At the PET-MAD-S 1.6 (machine-learned potential) level, tetragonal SiO2 [I4_1/amd] shows an energy difference ΔE vs. the rutile-type polymorph of 74.52 meV atom⁻¹.
According to MACE-MPA-0 (machine-learned potential), tetragonal GeO2 [I4_1/amd] has an energy difference ΔE vs. the rutile-type polymorph of 51.34 meV atom⁻¹.